According to r2SCAN, LaHf$_2$N$_3$ (space group P$\bar{3}$m1) has an energy of formation of -1.8 eV/atom.
At the MACE-MPA-0 (machine-learned potential) level, GdLuTi$_4$Ir$_4$ (space group P4/mmm) ((1,1) superlattice) shows an energy of formation of -0.8 eV/atom.
According to r2SCAN+U+rVV10, iron(III) oxybromide (FeOBr) (space group Pmmn) has an energy of formation of -1.2 eV/atom.
According to HSE06, Y$_4$N$_2$BrCl$_5$ (space group Cm) has an energy of formation of -2.3 eV/atom.
At the r2SCAN level, Cs$_3$KGe (space group I$\bar{4}$3m) shows an energy of formation of -0.1 eV/atom.
At the r2SCAN level, Hf3NbPd2 (space group P4mm) shows an energy of formation of -0.4 eV/atom.
At the rev-vdW-DF2 level, Ba$_2$IrAl (space group R3m) shows an energy of formation of -0.4 eV/atom.
According to r2SCAN, FeNi$_2$ (space group C2/m) has an energy of formation of -0.1 eV/atom.
At the MACE-MPA-0 (machine-learned potential) level, ilmenite cadmium metastannate shows an energy of formation of -1.6 eV/atom.
According to r2SCAN+rVV10, LiCdInSe$_3$ (space group Cm) has an energy of formation of -0.9 eV/atom.
According to r2SCAN+rVV10, Rb$_2$TcI$_2$Cl$_4$ (space group I4/mmm) has an energy of formation of -1.5 eV/atom.
According to r2SCAN, CsLi$_3$Cl$_4$ (space group Cmcm) has an energy of formation of -2.1 eV/atom.